Computed values

## AlPt2Ba (space group #59)
DFT-r2SCAN results
r.m.s. velocity on the Fermi surface: 6.95 10⁵ m/s
a-axis plasma frequency: 5.08 eV
ωp (E ∥ b): 5.31 eV
plasma frequency along the c axis: 1.61 eV